DFT results

We ran r2SCAN+rVV10, against HSE06's band edges on Tl_Hg in tetragonal BeHgTe2 in I-42d and found that its donor level below the CBM is 0.93 eV, its acceptor energy level E_A measured from the top of the valence band is 1.23 eV and its deepest defect transition level, from the nearer of the VBM and CBM is 0.93 eV.

We ran r2SCAN, against HSE06's band edges on Mg_Al in chalcopyrite silver aluminum sulfide and found that its donor level below the CBM is 2.99 eV, its acceptor energy level E_A measured from the top of the valence band is 0.26 eV and its deepest defect transition level, from the nearer of the VBM and CBM is 0.26 eV.

We ran r2SCAN, against HSE06's band edges on Cu_Cd in tetragonal ordered Mg0.5Cd0.5S in P-4m2 and found that its donor level below the CBM is 2.76 eV, its acceptor energy level E_A measured from the top of the valence band is 1.57 eV and its deepest defect transition level, from the nearer of the VBM and CBM is 1.57 eV.

We ran r2SCAN, against HSE06's band edges on Mn_P in monoclinic beryllium diphosphide (BeP2) in C2/c and found that its donor level below the CBM is 0.90 eV and its deepest defect transition level, from the nearer of the VBM and CBM is 0.65 eV.

When Ag_In in triclinic In4O12Sn3 in P-1 is calculated with r2SCAN, against HSE06's band edges, the donor level below the CBM is 1.61 eV, the acceptor energy level E_A measured from the top of the valence band is 2.13 eV and the deepest defect transition level, from the nearer of the VBM and CBM is 1.15 eV.

When H_i in tetragonal AlCuP4 in P41 is calculated with r2SCAN+rVV10, against HSE06's band edges, the donor level below the CBM is 0.61 eV, the acceptor energy level E_A measured from the top of the valence band is 0.99 eV and the deepest defect transition level, from the nearer of the VBM and CBM is 0.61 eV.

When Ga_Si in rhombohedral Si19Te8 in R3c is calculated with r2SCAN, against HSE06's band edges, the donor level below the CBM is 1.06 eV, the acceptor energy level E_A measured from the top of the valence band is 0.35 eV and the deepest defect transition level, from the nearer of the VBM and CBM is 0.35 eV.

We ran r2SCAN, against HSE06's band edges on Ru_Mo in triclinic Cu4Mo5O17 in P-1 and found that its donor level below the CBM is 1.11 eV, its acceptor energy level E_A measured from the top of the valence band is 0.89 eV and its deepest defect transition level, from the nearer of the VBM and CBM is 0.78 eV.